First-principles data

tetragonal CuNb2Sb3 in P-4m2, no. 115, -1.5% uniaxial strain along [001]
functional: DFT (r2SCAN)
lowest optical-branch frequency at the BZ center (negative for an imaginary mode): 91.31 cm-1

F-43m NiMnSb(110)/Imma SiB3(110) interface
functional: r²SCAN+rVV10
remark: this method failed a lab check: work of separation
work of separation W_sep: 2.33 J/m²

monoclinic Ru5Rh in Cm, no. 8, Ru-99 Mossbauer data
functional: DFT (r2SCAN)
site-averaged isomer shift δ_IS (rel. to Ru metal): 0.01 mm/s

tetragonal AlCrSbO6 in P42nm, no. 102
functional: r²SCAN+U
dE_g/dP: 13.9 meV/GPa
calculated band-gap deformation potential dE_g/d ln V: -3.25 eV
d ln M/d ln V: 0.50
B: 234 GPa

cubic K2AgSb3O9 in Pn-3, no. 201, substitutional Ba impurity at the K site (BaK)
functional: DD-RSH-CAM
(+/0) level relative to the valence band maximum: 4.85 eV
(+/0) level's depth below the conduction band minimum: 0.05 eV

orthorhombic BaTb2O4 in Pnma, no. 62
functional: DFT (r2SCAN)
dimensionless Fröhlich coupling strength for electrons: 2.37
electron-polaron binding energy E_b: 152 meV
polaron effective mass m*_p (electron): 1.1 mₑ
Fröhlich α (holes): 4.75
hole polaron stabilization energy: 317 meV
effective longitudinal optical phonon frequency: 62 meV

EuYPb6 in P4/mmm
functional: DFT (r2SCAN)
E_form: -0.43 eV atom⁻¹

monoclinic Rb2Cu2ThTe4 in C2/m, no. 12
functional: r²SCAN+rVV10
electric field gradient (EFG) V_zz at rubidium nuclei: -2.08 ×10²¹ V/m²
EFG asymmetry (Rb): 0.03
Rb quadrupolar coupling magnitude: 6.72 MHz
frequency of the uppermost Rb NQR line: 3.36 MHz
electric field gradient (EFG) V_zz at copper nuclei: 1.65 ×10²¹ V/m²
EFG asymmetry (Cu): 0.60